Computed values

(010) HfVO₄ surface (space group C2/m, monoclinic); r²SCAN; E_ads of intact H₂O with the calculation's own functional -1.11 eV